Calculated properties

Compound, Symmetry, System, Theory, Remark, Result
Cs2HPO4·2H2O, P21/c, -, r2SCAN meta-GGA, -, average vibrational frequency of the cesium atoms 59 cm-1; average vibrational frequency of the hydrogen atoms 1681 cm-1; average vibrational frequency of the phosphorus atoms 617 cm-1; average vibrational frequency of the oxygen atoms 424 cm-1
ordered W0.25Mo0.75Se2, P-6m2, -, HSE06 hybrid DFT, -, calculated E_g 1.4 eV
orthorhombic perovskite BaTiO3(010) on cubic ZnS(100), -, -, r2SCAN+rVV10, -, work of separation 1.26 J/m^2; smallest cross-interface atomic separation 1.91 Å; interface dipole Δ -2.01 eV
Sc4CoCu2, Cmmm, -, r2SCAN meta-GGA, -, worst-axis ρ_0λ 27.3 ×10⁻¹⁶ Ω m²
NbVMo2, P4/mmm, -, HSE06 hybrid DFT, -, bulk modulus B_0 241 GPa
Cu4ZrS4, I-42m, -, r2SCAN meta-GGA, -, elastic stiffness C11 131 GPa; elastic stiffness C12 50.7 GPa; elastic stiffness C13 62.1 GPa; elastic stiffness C33 111 GPa; elastic stiffness C44 34.1 GPa; elastic stiffness C66 46.9 GPa
ZnAl2Se3S, Cm, -, r2SCAN meta-GGA, doubtful, hole eff. mass (directional harmonic avg.) 0.703 m₀
Y4CuSn8, Pmm2, 119Sn Mössbauer effect, r2SCAN meta-GGA, -, mean isomer shift δ with respect to CaSnO3 or SnO2 2.09 mm/s
Gd3CuO6 (110) surface, P-1, 8.8 Å thin film, HISS, -, net magnetization 2.1 μB/atom
PtSiSb, Pbca, -, HSE06 with spin–orbit coupling, -, undoped electrical conductivity over relaxation time along the a axis at 300 K 0.0017 ×10¹⁸ per Ω m s; undoped electrical conductivity over relaxation time along the a axis at 600 K 0.26 ×10¹⁸ per Ω m s; undoped electrical conductivity over relaxation time along the a axis at 900 K 1.7 ×10¹⁸ per Ω m s; b-axis electrical conductivity per relaxation time σ/τ of the undoped material at 300 K 0.0018 ×10¹⁸ per Ω m s; b-axis electrical conductivity per relaxation time σ/τ of the undoped material at 600 K 0.21 ×10¹⁸ per Ω m s; b-axis electrical conductivity per relaxation time σ/τ of the undoped material at 900 K 1.3 ×10¹⁸ per Ω m s
Ba2Zn4AlGaIn2, Amm2, -, r2SCAN meta-GGA, -, mean atomic volume 24 Å^3/atom
VCr2AlC2, P63/mmc, -, r2SCAN meta-GGA, -, formation energy from the elements -0.3 eV per atom
PrPd2As2, I4/mmm, -, r2SCAN meta-GGA, -, plasma frequency 4.42 eV; RMS Fermi velocity 6.92 ×10⁵ m/s; product of resistivity and mean free path 17.8 ×10⁻¹⁶ Ω m²; lowest Drude plasma frequency 4.10 eV; plasma frequency along the direction where it is highest 4.99 eV; product of resistivity and electron mean free path along the most favourable axis 13.7 ×10⁻¹⁶ Ω m²
AgCd2TlSe4, I-42m, -, vdW-DF-cx, doubtful: it includes the strain energy of another functional's geometry, formation energy from the elements -0.3 eV per atom
Sr6GaRu2O12, C2/m, -, r2SCAN meta-GGA, without LO-TO splitting, highest optical phonon frequency at Γ 772 cm-1
Zr4Co2In5, P2/m, "(100) surface, ending in In over In and In and, on the other side, ending in Zr over Zr and In", r2SCAN meta-GGA, -, mean surface energy γ 1.29 J/m^2; mean direction-averaged surface stress (tensile positive) 1.2 N/m